Simulation summary

Rb2AuNiF6 in Fm-3m, no. 225
functional: GGA-PBEsol
remark: another spin order may be lower
net magnetisation: 1.0 μB per formula unit